## scandium phosphide (Sc3P) [Pnma]
r2SCAN results
vibrational entropy S_vib at T = 50 K: 6.4 J/(mol K)
vibrational entropy S_vib at T = 100 K: 29.6 J/(mol K)
vibrational entropy S_vib at T = 200 K: 77.6 J/(mol K)
vibrational entropy S_vib at T = 298 K: 112.4 J/(mol K)
vibrational entropy S_vib at T = 600 K: 179.2 J/(mol K)
vibrational entropy S_vib at T = 1000 K: 229.6 J/(mol K)

## Bi2MnF12 [P1]
r2SCAN+U results
vibrational entropy S_vib at T = 50 K: 46 J/(mol K)
vibrational entropy S_vib at T = 100 K: 126 J/(mol K)
vibrational entropy S_vib at T = 200 K: 274 J/(mol K)
vibrational entropy S_vib at T = 298 K: 390 J/(mol K)
vibrational entropy S_vib at T = 600 K: 626 J/(mol K)
vibrational entropy S_vib at T = 1000 K: 810 J/(mol K)

## C6H4KN3O3S [P212121]
r2SCAN+rVV10 results
vibrational entropy S_vib at T = 50 K: 29 J/(mol K)
vibrational entropy S_vib at T = 100 K: 81 J/(mol K)
vibrational entropy S_vib at T = 200 K: 171 J/(mol K)
vibrational entropy S_vib at T = 298 K: 245 J/(mol K)
vibrational entropy S_vib at T = 600 K: 430 J/(mol K)
vibrational entropy S_vib at T = 1000 K: 607 J/(mol K)

## Ba4B2ON4 [Cmce]
r2SCAN results
vibrational entropy S_vib at T = 50 K: 43 J/(mol K)
vibrational entropy S_vib at T = 100 K: 118 J/(mol K)
vibrational entropy S_vib at T = 200 K: 234 J/(mol K)
vibrational entropy S_vib at T = 298 K: 316 J/(mol K)
vibrational entropy S_vib at T = 600 K: 478 J/(mol K)
vibrational entropy S_vib at T = 1000 K: 609 J/(mol K)

## copper arsenide (Cu2As) [P4/nmm]
r2SCAN results
vibrational entropy S_vib at T = 50 K: 15.0 J/(mol K)
vibrational entropy S_vib at T = 100 K: 44.4 J/(mol K)
vibrational entropy S_vib at T = 200 K: 87.9 J/(mol K)
vibrational entropy S_vib at T = 298 K: 116.1 J/(mol K)
vibrational entropy S_vib at T = 600 K: 167.4 J/(mol K)
vibrational entropy S_vib at T = 1000 K: 205.2 J/(mol K)

## CoGeTeO6 [P-31c]
r2SCAN+U results
vibrational entropy S_vib at T = 50 K: 6.3 J/(mol K)
vibrational entropy S_vib at T = 100 K: 29.7 J/(mol K)
vibrational entropy S_vib at T = 200 K: 88.2 J/(mol K)
vibrational entropy S_vib at T = 298 K: 144.0 J/(mol K)
vibrational entropy S_vib at T = 600 K: 272.7 J/(mol K)
vibrational entropy S_vib at T = 1000 K: 380.7 J/(mol K)

## lutetium ruthenium oxide (Lu5Ru2O12) [C2/m]
r2SCAN results
vibrational entropy S_vib at T = 50 K: 27 J/(mol K)
vibrational entropy S_vib at T = 100 K: 101 J/(mol K)
vibrational entropy S_vib at T = 200 K: 255 J/(mol K)
vibrational entropy S_vib at T = 298 K: 388 J/(mol K)
vibrational entropy S_vib at T = 600 K: 674 J/(mol K)
vibrational entropy S_vib at T = 1000 K: 906 J/(mol K)

## BaBiRuO6 [P312]
r2SCAN results
vibrational entropy S_vib at T = 50 K: 25.2 J/(mol K)
vibrational entropy S_vib at T = 100 K: 67.5 J/(mol K)
vibrational entropy S_vib at T = 200 K: 144.9 J/(mol K)
vibrational entropy S_vib at T = 298 K: 209.7 J/(mol K)
vibrational entropy S_vib at T = 600 K: 346.5 J/(mol K)
vibrational entropy S_vib at T = 1000 K: 457.2 J/(mol K)

## strontium magnesium bismuth antimonide (Sr2MgBiSb) [Cmc2_1]
r2SCAN+rVV10 results
vibrational entropy S_vib at T = 50 K: 39.0 J/(mol K)
vibrational entropy S_vib at T = 100 K: 94.5 J/(mol K)
vibrational entropy S_vib at T = 200 K: 169.5 J/(mol K)
vibrational entropy S_vib at T = 298 K: 217.0 J/(mol K)
vibrational entropy S_vib at T = 600 K: 302.5 J/(mol K)
vibrational entropy S_vib at T = 1000 K: 366.0 J/(mol K)

## iron indium aluminum oxide (FeIn2AlO6) [R3]
r2SCAN+U results
vibrational entropy S_vib at T = 50 K: 8 J/(mol K)
vibrational entropy S_vib at T = 100 K: 36 J/(mol K)
vibrational entropy S_vib at T = 200 K: 107 J/(mol K)
vibrational entropy S_vib at T = 298 K: 174 J/(mol K)
vibrational entropy S_vib at T = 600 K: 323 J/(mol K)
vibrational entropy S_vib at T = 1000 K: 444 J/(mol K)

## Y2SiO4(CO3) [P-1]
r2SCAN results
vibrational entropy S_vib at T = 50 K: 8 J/(mol K)
vibrational entropy S_vib at T = 100 K: 37 J/(mol K)
vibrational entropy S_vib at T = 200 K: 110 J/(mol K)
vibrational entropy S_vib at T = 298 K: 174 J/(mol K)
vibrational entropy S_vib at T = 600 K: 321 J/(mol K)
vibrational entropy S_vib at T = 1000 K: 448 J/(mol K)

## magnesium iron chromium oxide (MgFe3Cr8O16) [P-4m2]
r2SCAN+U results
vibrational entropy S_vib at T = 50 K: 14 J/(mol K)
vibrational entropy S_vib at T = 100 K: 76 J/(mol K)
vibrational entropy S_vib at T = 200 K: 249 J/(mol K)
vibrational entropy S_vib at T = 298 K: 426 J/(mol K)
vibrational entropy S_vib at T = 600 K: 834 J/(mol K)
vibrational entropy S_vib at T = 1000 K: 1173 J/(mol K)